## K3VO4 in P63
DFT-r2SCAN results
total spin moment: 0.00 μB per formula unit

## lanthanum bismuth manganese oxide (LaBiMnO6) in #163
DFT-r2SCAN results
magnetic moment: 0.00 μB per formula unit

## Cu15Sb4BTe20 in #82
DFT-r2SCAN results
net moment: 0.00 μB/formula unit

## MnFe2Ga in Immm
DFT-PBEsol results
remark: doubtful: it relaxed to a cell whose proportions differ from the given one's by over 8%
total magnetic moment per formula unit: 5.80 μ_B

## Ta2NO7 in #2
r2SCAN+rVV10 results
total magnetic moment per formula unit: 0.00 μ_B

## Rb2GdScO4 in Pc
DFT-r2SCAN results
remark: the magnetic order is undecided
net magnetic moment: 7.00 μB/formula unit

## silver tantalum oxide (AgTaO3) in #167
DFT-r2SCAN results
total spin moment: 0.00 μB per formula unit

## yttrium gallium nitride (YGa7N8) in #8
DFT-r2SCAN results
net magnetic moment: 0.00 μB/formula unit